Computed values

Q: What does DFT-PBE give for ScPb2SbO6 [Fm-3m]?
A: The unit cell volume (40 atoms) is 549.6 Å³.

Q: What does PET-MAD-S 1.6 (machine-learned potential) give for In7N3Sb2As2 [P1]?
A: The conventional cell volume (Z = 1) is 325.6 Å³.

Q: What does DFT-r2SCAN give for Cd4CF4 [I4/mmm]?
A: The cell volume (18 atoms) is 245.2 Å³.

Task: estimate the DFT-PBE result for SnGe2Si5 [Amm2].
Answer: unit cell volume 366.6 Å³ and number of atoms in the cell 16